Calculations on Ti5TaO12 (No. 12) with r2SCAN+U shifted to the HSE06 gap yield a n(589 nm) at 48° from the a axis of 1.33, a n (λ = 589 nm, E at 25° to c) of 2.40 and a nb(589 nm) of 2.41.
Calculations on Rb2Li2GeS4 (No. 15) with r2SCAN+rVV10 shifted to the HSE06 gap yield a n (λ = 589 nm, E at 55° to c) of 2.00, a nb(589 nm) of 2.03 and a n(589 nm) at 32° from the a axis of 2.03.
With r2SCAN shifted to the HSE06 gap, we obtain for MgSO3 (magnesium sulphite) (No. 14) a n (λ = 589 nm, E at 36° to c) of 1.64, a nb(589 nm) of 1.75 and a n(589 nm) at 34° from the a axis of 1.75.
Calculations on CaCu2F6 (No. 139) with r2SCAN shifted to the HSE06 gap yield a n(E ⊥ c) at 589 nm of 1.59 and a n (E ∥ c, λ = 589 nm) of 1.60.
With r2SCAN+rVV10 shifted to the HSE06 gap, we obtain for Rb3Nd2DySe6 (C2/m) a refractive index along c* at a wavelength of 589 nm of 2.31, a nb(589 nm) of 2.48 and a refractive index at 589 nm for light polarized along a of 2.48.
With r2SCAN+rVV10 shifted to the HSE06 gap, we obtain for OsSe2Cl12 (No. 43) a refractive index at 589 nm for light polarized along a of 2.41, a nb(589 nm) of 2.42 and a n (E ∥ c, λ = 589 nm) of 2.49.
With r2SCAN shifted to the HSE06 gap, we obtain for PdSb2O6 (No. 162) a n(E ⊥ c) at 589 nm of 2.24 and a n (E ∥ c, λ = 589 nm) of 2.25.
Calculations on LaWN3 (lanthanum tungsten nitride) (No. 160) with r2SCAN shifted to the HSE06 gap yield a n(E ⊥ c) at 589 nm of 3.75 and a n (E ∥ c, λ = 589 nm) of 3.29.
Calculations on Pr(HPO3)(H2PO2)·2H2O (No. 19) with r2SCAN+rVV10 shifted to the HSE06 gap yield a refractive index at 589 nm for light polarized along a of 1.61, a nb(589 nm) of 1.62 and a n (E ∥ c, λ = 589 nm) of 1.60.
With r2SCAN+U shifted to the HSE06 gap, we obtain for La5CoRe3O16 (No. 2) a refractive index at 589 nm in a direction 51° from the b axis of 2.03, a n(589 nm) at 42° from the a axis of 2.93 and a n (λ = 589 nm, E at 24° to c) of 2.92.
With r2SCAN shifted to the HSE06 gap, we obtain for Sr3Al2ZrO8 (No. 164) a n(E ⊥ c) at 589 nm of 1.84 and a n (E ∥ c, λ = 589 nm) of 1.88.
Calculations on Rb5EuMo4O16 (No. 10) with r2SCAN shifted to the HSE06 gap yield a nb(589 nm) of 1.79, a refractive index (589 nm, nearly ⊥ bc plane) of 1.81 and a n (λ = 589 nm, E at 4° to c) of 1.83.